First-principles data

Crystal & Symmetry & System & Method & γ_surf [J m-2] \\
\hline
Co2O4Si & Fddd, #70 & (101) facet & r²SCAN & 0.7 \\
Ir3Ni2Tb & P6/mmm, #191 & (21-32) facet, non-spin-polarized & r²SCAN & 2.3 \\
InAl5As6 & C2 & (100) surface, 18.3 Å film & r²SCAN & 0.8 \\
MgO3Pb & R-3, #148 & (0001) facet & r²SCAN & 1.1 \\